DFT results

1. Y6C2O2N (C2/m, #12): DFT (r2SCAN) number of electrons in occupied 2p states per N atom 4.2, normalized first moment of the occupied N 2p projected density of states about EF -3.49 eV
2. Ca5SiO4(PO4)2 (P212121): DFT (r2SCAN) number of electrons in occupied 3p states per Si atom 0.9, occupied Si 3p band center relative to the valence band maximum -3.14 eV, number of electrons in occupied 3p states per P atom 1.0, occupied P 3p band center relative to the valence band maximum -5.05 eV, number of electrons in occupied 2p states per O atom 5.2, occupied O 2p band center relative to the valence band maximum -2.32 eV
3. CaZnGa (P-6m2): DFT (r2SCAN) number of electrons in occupied 3d states per Zn atom 10, normalized first moment of the occupied Zn 3d projected density of states about EF -7.40 eV, number of electrons in occupied 4s states per Ga atom 1.6, normalized first moment of the occupied Ga 4s projected density of states about EF -6.19 eV, number of electrons in occupied 4p states per Ga atom 3.3, normalized first moment of the occupied Ga 4p projected density of states about EF -1.93 eV
4. Zr6C4P (Cmcm): DFT (r2SCAN) number of electrons in occupied 4d states per Zr atom 2.9, number of electrons in occupied 2p states per C atom 3.3, normalized first moment of the occupied C 2p projected density of states about EF -3.04 eV, number of electrons in occupied 3p states per P atom 3.8, normalized first moment of the occupied P 3p projected density of states about EF -3.96 eV